Formula & Space group & Functional & Unit cell volume [Å³] & Number of atoms in the cell \\
\hline
orthorhombic CsSnI$_{3}$ & Cmcm & r²SCAN+rVV10 & 872.4 & 20 \\